Computed values

[HSE06] RbK2PtO4 (space group I-4m2): highest Pt on-site moment magnitude within atom-centered spheres = 0.90 μ_B, highest O on-site moment magnitude within atom-centered spheres = 0.40 μ_B
[HSE06] Cl8CrGe2Rb (space group P-3, No. 147): highest Cr on-site moment magnitude within atom-centered spheres = 2.75 μ_B